- CuInO2(01-12) on TiO2(110) [P42/mnm]: r2SCAN+rVV10 ideal work of separation 0.559 J m⁻², shortest interatomic distance across the interface 2.26 Å, interfacial dipole energy -0.271 eV